[r2SCAN+rVV10] RbSCl3 [P-1, triclinic]: formation energy per atom = -1.04 eV atom⁻¹